First-principles data

Calculations on Ga2AlBP4 (P3m1, No. 156) (+1.5% (10-10) biaxial strain) with GFN1-xTB (tight binding) yield a wavenumber of the lowest-lying optical phonon at the Brillouin zone centre (negative if imaginary) of 64.40 cm⁻¹.
With r²SCAN, we obtain for FrClF4 (Immm, No. 71) an E above hull of 0.0 meV atom⁻¹, a ρ_calc of 4.66 g/cm³ and a spin-orbit-corrected formation energy per atom of -1.528 eV atom⁻¹.